## WMo2Ti3Ge2Si (space group #38)
LDA results
unit cell volume: 267.2 Å³
number of atoms in the cell: 18

## Co4AlTa (space group #216)
EAM (force field) results
cell volume V (24 atoms): 315.2 Å³

## sodium hexafluoroiridate(IV) (space group #162)
PBEsol results
volume of the unit cell (Z = 1): 120.8 Å³
volume per atom: 13.43 Å³

## SrAuSb (space group P-6m2)
MS-PBEl results
cell volume (3 atoms): 86.89 Å³

## KZnSF (space group P63mc)
r2SCAN results
cell volume V: 162.9 Å³
number of atoms in the cell: 8

## Cd5HgS2Se4 (space group P3m1)
PBE+D3 results
unit cell volume (Z = 1): 325.8 Å³

## C12H8AuN5O3 (space group C2)
rVV10 results
volume of the unit cell: 657.0 Å³
number of atoms in the cell: 58

## Co4NiTa (space group #216)
EAM (force field) results
unit cell volume (24 atoms): 293.3 Å³